{"compound": "Ti4Co2Al5", "space_group": "P2/m", "method": "r2SCAN", "remark": "metallic, and in good metals electrons carry most of the heat", "bulk modulus divided by modulus of rigidity": 1.49, "longitudinal sound velocity [km/s]": 7.34, "speed of sound (transverse waves) [km/s]": 4.37, "average acoustic velocity [km/s]": 4.84, "T_Debye [K]": 580, "minimal lattice thermal conductivity (k_min) [W/(m K)]": 1.5}
{"compound": "Co₃NiO₈Pb", "space_group": "C2/m", "method": "r2SCAN+U", "bulk modulus divided by modulus of rigidity": 1.81, "longitudinal sound velocity [km/s]": 5.89, "speed of sound (transverse waves) [km/s]": 3.33, "average acoustic velocity [km/s]": 3.70, "T_Debye [K]": 488, "minimal lattice thermal conductivity (k_min) [W/(m K)]": 1.4}
{"compound": "As₂FeO₆Sr₂", "space_group": "C2/m", "method": "r2SCAN+U", "bulk modulus divided by modulus of rigidity": 1.88, "longitudinal sound velocity [km/s]": 4.58, "speed of sound (transverse waves) [km/s]": 2.55, "average acoustic velocity [km/s]": 2.84, "T_Debye [K]": 349, "minimal lattice thermal conductivity (k_min) [W/(m K)]": 0.92}
{"compound": "CdCu₃O₁₂Ti₄", "space_group": "Im3̄", "method": "r2SCAN", "bulk modulus divided by modulus of rigidity": 2.08, "longitudinal sound velocity [km/s]": 8.20, "speed of sound (transverse waves) [km/s]": 4.44, "average acoustic velocity [km/s]": 4.95, "T_Debye [K]": 683, "minimal lattice thermal conductivity (k_min) [W/(m K)]": 2.0}
{"compound": "CdSn₂F₆·6H₂O", "space_group": "P1̄", "method": "r2SCAN+rVV10", "bulk modulus divided by modulus of rigidity": 2.98, "longitudinal sound velocity [km/s]": 2.70, "speed of sound (transverse waves) [km/s]": 1.30, "average acoustic velocity [km/s]": 1.46, "T_Debye [K]": 196, "minimal lattice thermal conductivity (k_min) [W/(m K)]": 0.60}
{"compound": "CoIrO₄", "space_group": "Cmmm", "method": "r2SCAN+U", "bulk modulus divided by modulus of rigidity": 2.13, "longitudinal sound velocity [km/s]": 5.90, "speed of sound (transverse waves) [km/s]": 3.17, "average acoustic velocity [km/s]": 3.54, "T_Debye [K]": 482, "minimal lattice thermal conductivity (k_min) [W/(m K)]": 1.4}
{"compound": "Hf₂Se₆Zr", "space_group": "C2/m", "method": "r2SCAN+rVV10", "bulk modulus divided by modulus of rigidity": 1.86, "longitudinal sound velocity [km/s]": 2.96, "speed of sound (transverse waves) [km/s]": 1.65, "average acoustic velocity [km/s]": 1.84, "T_Debye [K]": 185, "minimal lattice thermal conductivity (k_min) [W/(m K)]": 0.40}
{"compound": "SrPd3O4", "space_group": "Pm-3n", "method": "r2SCAN", "bulk modulus divided by modulus of rigidity": 2.45, "longitudinal sound velocity [km/s]": 5.85, "speed of sound (transverse waves) [km/s]": 3.01, "average acoustic velocity [km/s]": 3.37, "T_Debye [K]": 433, "minimal lattice thermal conductivity (k_min) [W/(m K)]": 1.2}
{"compound": "GaLi₂Mn₃O₈", "space_group": "C2/m", "method": "r2SCAN+U", "bulk modulus divided by modulus of rigidity": 1.84, "longitudinal sound velocity [km/s]": 7.26, "speed of sound (transverse waves) [km/s]": 4.08, "average acoustic velocity [km/s]": 4.54, "T_Debye [K]": 628, "minimal lattice thermal conductivity (k_min) [W/(m K)]": 1.9}
{"compound": "Mo₂Pt₅Rh₅", "space_group": "C2/m", "method": "r2SCAN", "remark": "metallic, and in good metals electrons carry most of the heat", "bulk modulus divided by modulus of rigidity": 2.05, "longitudinal sound velocity [km/s]": 5.38, "speed of sound (transverse waves) [km/s]": 2.93, "average acoustic velocity [km/s]": 3.26, "T_Debye [K]": 398, "minimal lattice thermal conductivity (k_min) [W/(m K)]": 1.0}
{"compound": "Al₁₂CaO₂₇Si₄", "space_group": "P3̄", "method": "r2SCAN", "bulk modulus divided by modulus of rigidity": 1.59, "longitudinal sound velocity [km/s]": 10.3, "speed of sound (transverse waves) [km/s]": 6.05, "average acoustic velocity [km/s]": 6.70, "T_Debye [K]": 965, "minimal lattice thermal conductivity (k_min) [W/(m K)]": 2.9}
{"compound": "lead barysilite (O₇Pb₃Si₂)", "method": "r2SCAN", "bulk modulus divided by modulus of rigidity": 2.08, "longitudinal sound velocity [km/s]": 2.69, "speed of sound (transverse waves) [km/s]": 1.46, "average acoustic velocity [km/s]": 1.63, "T_Debye [K]": 191, "minimal lattice thermal conductivity (k_min) [W/(m K)]": 0.49}
{"compound": "HfSbSn", "space_group": "P4/nmm", "method": "r2SCAN", "remark": "metallic, and in good metals electrons carry most of the heat", "bulk modulus divided by modulus of rigidity": 1.77, "longitudinal sound velocity [km/s]": 4.15, "speed of sound (transverse waves) [km/s]": 2.35, "average acoustic velocity [km/s]": 2.62, "T_Debye [K]": 272, "minimal lattice thermal conductivity (k_min) [W/(m K)]": 0.60}
{"compound": "C₂₂H₂₇CoO₆Ti", "space_group": "P1", "method": "r2SCAN+rVV10", "bulk modulus divided by modulus of rigidity": 2.28, "longitudinal sound velocity [km/s]": 3.44, "speed of sound (transverse waves) [km/s]": 1.81, "average acoustic velocity [km/s]": 2.02, "T_Debye [K]": 285, "minimal lattice thermal conductivity (k_min) [W/(m K)]": 0.88}
{"compound": "CMgN₂", "space_group": "I4̄2d", "method": "r2SCAN", "bulk modulus divided by modulus of rigidity": 3.52, "longitudinal sound velocity [km/s]": 6.59, "speed of sound (transverse waves) [km/s]": 2.99, "average acoustic velocity [km/s]": 3.37, "T_Debye [K]": 419, "minimal lattice thermal conductivity (k_min) [W/(m K)]": 1.2}
{"compound": "FMnO₃Ta", "space_group": "P1̄", "method": "r2SCAN+U", "bulk modulus divided by modulus of rigidity": 2.72, "longitudinal sound velocity [km/s]": 5.30, "speed of sound (transverse waves) [km/s]": 2.63, "average acoustic velocity [km/s]": 2.95, "T_Debye [K]": 375, "minimal lattice thermal conductivity (k_min) [W/(m K)]": 1.1}